Zr3PdPt2ZnIn2 [Amm2] | r²SCAN | unscreened plasma frequency: 3.04 eV | vF,rms: 4.91 ×10⁵ m/s | ρλ: 28.6 ×10⁻¹⁶ Ω m² | lowest Drude plasma frequency: 0.93 eV | largest principal value of ωp: 5.07 eV | electrical resistivity times electron mean free path (ρ·λ) for transport along the best axis: 10.7 ×10⁻¹⁶ Ω m²
monoclinic La4PNSe2 [P2/m, #10] | r2SCAN+rVV10 | unscreened plasma frequency: 3.05 eV | vF,rms: 4.85 ×10⁵ m/s | ρλ: 27.5 ×10⁻¹⁶ Ω m² | lowest Drude plasma frequency: 2.63 eV | largest principal value of ωp: 3.41 eV | electrical resistivity times electron mean free path (ρ·λ) for transport along the best axis: 22.6 ×10⁻¹⁶ Ω m²
orthorhombic Mg2PdGa3 [Pmm2, #25] | r²SCAN | unscreened plasma frequency: 6.59 eV | vF,rms: 9.75 ×10⁵ m/s | ρλ: 11.8 ×10⁻¹⁶ Ω m² | lowest Drude plasma frequency: 5.09 eV | largest principal value of ωp: 8.41 eV | electrical resistivity times electron mean free path (ρ·λ) for transport along the best axis: 7.97 ×10⁻¹⁶ Ω m²
hexagonal PrRe2 [P6_3/mmc, #194] | r²SCAN | unscreened plasma frequency: 3.50 eV | vF,rms: 3.47 ×10⁵ m/s | ρλ: 16.2 ×10⁻¹⁶ Ω m² | lowest Drude plasma frequency: 3.28 eV | largest principal value of ωp: 3.61 eV | electrical resistivity times electron mean free path (ρ·λ) for transport along the best axis: 15.3 ×10⁻¹⁶ Ω m²
monoclinic AuAlTe [C2/m, #12] | r2SCAN+rVV10 | unscreened plasma frequency: 1.54 eV | vF,rms: 5.23 ×10⁵ m/s | ρλ: 115 ×10⁻¹⁶ Ω m² | lowest Drude plasma frequency: 1.33 eV | largest principal value of ωp: 1.67 eV | electrical resistivity times electron mean free path (ρ·λ) for transport along the best axis: 104 ×10⁻¹⁶ Ω m²
monoclinic RbEuGeS4 [P2_1, #4] | r2SCAN+rVV10 | unscreened plasma frequency: 0.52 eV | vF,rms: 0.96 ×10⁵ m/s | ρλ: 225 ×10⁻¹⁶ Ω m² | lowest Drude plasma frequency: 0.19 eV | largest principal value of ωp: 0.83 eV | electrical resistivity times electron mean free path (ρ·λ) for transport along the best axis: 108 ×10⁻¹⁶ Ω m²
YNi5B2 [Immm] | r²SCAN | unscreened plasma frequency: 4.29 eV | vF,rms: 3.98 ×10⁵ m/s | ρλ: 11.3 ×10⁻¹⁶ Ω m² | lowest Drude plasma frequency: 3.32 eV | largest principal value of ωp: 5.03 eV | electrical resistivity times electron mean free path (ρ·λ) for transport along the best axis: 8.90 ×10⁻¹⁶ Ω m²
cubic Mn3Sn [Fm-3m, #225] | r²SCAN | unscreened plasma frequency: 3.24 eV | vF,rms: 2.80 ×10⁵ m/s | ρλ: 17.7 ×10⁻¹⁶ Ω m² | current spin polarization: 53 %